Calculations on tetragonal BrI5MnRb2 (space group #107) with DFT-r2SCAN yield a unit cell volume of 704.6 Å³ and a number of atoms in the cell of 18.
Calculations on trigonal AuLaP2Zn (space group #156) with r²SCAN+D3(BJ)-ATM yield a unit cell volume (Z = 1) of 102.8 Å³.
With SevenNet-l3i5 (machine-learned potential), we obtain for K2TaBiO6 (space group Amm2) a unit cell volume (20 atoms) of 288.0 Å³.
With DFT-PBEsol, we obtain for rhombohedral AsGa4NP2 (space group #160) a unit-cell volume (hexagonal axes, Z = 3) of 443.4 Å³.
With DFT-r2SCAN, we obtain for tetragonal CdIn2Zr (space group #139) a unit cell volume (Z = 4) of 350.4 Å³.
With r²SCAN+rVV10, we obtain for orthorhombic CuN3 (space group #63) a cell volume of 192.8 Å³ and a number of formula units Z of 4.
Calculations on orthorhombic Hg4Sr (space group #74) with DFT-r2SCAN yield a volume of the conventional unit cell of 537.4 Å³, a number of atoms in the cell of 20 and a volume per atom of 26.87 Å³.
With DFT-PBE, we obtain for LaRhBi (space group Pnma) a volume of the conventional unit cell of 300.1 Å³ and a number of formula units Z of 4.
With PET-OMat-S (machine-learned potential), we obtain for cubic HfMn2Ta (space group #225) a unit cell volume of 239.4 Å³ and a number of formula units Z of 4.
Calculations on Ag3TeS3 (space group P21/m) with DFT-r2SCAN yield a conventional cell volume (14 atoms) of 326.6 Å³.
With DFT-r2SCAN, we obtain for tetragonal La2PbPd2 (space group #127) a unit-cell volume (Z = 2) of 252.9 Å³.
With SCAN, we obtain for hexagonal AuS (space group #186) a unit cell volume (4 atoms) of 84.83 Å³.
Calculations on Nb3Mo2Rh (space group P4/mmm) with DFT-r2SCAN yield a unit cell volume of 98.88 Å³ and a number of formula units Z of 1.
With DFT-PBEsol, we obtain for tetragonal BaO2 (space group I4/mmm) (remark: doubtful: it relaxed to a cell whose proportions differ from the given one's by over 8%) a unit cell volume of 97.72 Å³, a number of formula units Z of 2 and a volume per atom of 16.29 Å³.
Calculations on tetragonal AuCuIn4 (space group #123) with DFT-PBEsol yield a cell volume V (Z = 1) of 131.1 Å³.
Calculations on tetragonal CoNbTa (space group #125) with MACE-MPA-0 (machine-learned potential) yield a cell volume V (24 atoms) of 376.1 Å³ and a volume per atom of 15.67 Å³.
Calculations on tetragonal AgCa4Mg (space group #123) with MACE-MPA-0 (machine-learned potential) yield a volume of the conventional unit cell of 199.0 Å³, a number of atoms in the cell of 6 and a volume per atom of 33.16 Å³.
With DFT-r2SCAN, we obtain for tetragonal Ba2NaSr (space group #99) a unit cell volume of 231.6 Å³ and a number of atoms in the cell of 4.
With DFT-r2SCAN, we obtain for orthorhombic Bi3Cl2NaO4 (space group #38) a conventional cell volume of 370.8 Å³, a number of atoms in the cell of 20 and a volume per atom of 18.54 Å³.
With DFT-r2SCAN, we obtain for cubic S2Ti a unit cell volume (48 atoms) of 943.9 Å³.
With r²SCAN+rVV10, we obtain for orthorhombic C4TiV3 (space group #25) a cell volume V (Z = 1) of 93.27 Å³.
With DFT-r2SCAN, we obtain for tetragonal AsGe16Ni47 (space group #139) a cell volume V (128 atoms) of 1423 Å³.
Calculations on cubic GeMn2O4 (space group #227) with DFT-PBE (remark: not the ground state) yield a unit cell volume (56 atoms) of 643.1 Å³.
With vdW-DF-cx, we obtain for monoclinic H2HfSe2 (space group #12) a cell volume (10 atoms) of 218.5 Å³ and a volume per atom of 21.85 Å³.